Simulation summary

| Compound | Space group | Method | Result |
|---|---|---|---|
| Zn$_2$ScO$_6$P | #15 | r2SCAN | energy above the hull (EAH) 71 meV per atom; cohesive energy of the solid 5.22 eV/atom; volumetric mass density 4.36 g/cm³ |
| AgLiC$_2$N$_2$ | #166 | RS-DDH | calculated E$_g$ 3.80 eV |